First-principles data

* Ga2GeSe (space group R3m): DFT-HSE06 unit-cell volume (hexagonal axes) 291.1 Å³, number of atoms in the cell 12, volume per atom 24.26 Å³
* BeAg2SiTe3S (space group P1): rSCAN unit-cell volume 204.6 Å³, number of atoms in the cell 8
* Mg2Hg3ZnS6 (space group P3m1): DFT-PBEsol unit-cell volume 281.2 Å³, number of atoms in the cell 12, volume per atom 23.44 Å³
* Rb2B2As2O7 (space group R-3m): DFT-r2SCAN unit-cell volume (hexagonal axes) 541.3 Å³, number of formula units Z 3
* C4H12Br4FeAs (space group F-43m): r2SCAN+rVV10 unit-cell volume (88 atoms) 1318 Å³
* TaO (space group R-3m): DFT-PBEsol unit-cell volume (hexagonal axes, 6 atoms) 65.12 Å³, volume per atom 10.85 Å³
* monoclinic InSe (space group C2/m): PBE+D3(BJ) unit-cell volume 205.9 Å³, number of formula units Z 4, volume per atom 25.74 Å³
* AuPd2Sn (space group P-6m2): vdW-DF-cx (remark: doubtful: it relaxed to a cell whose proportions differ from the given one's by over 8%) unit-cell volume 69.65 Å³, number of atoms in the cell 4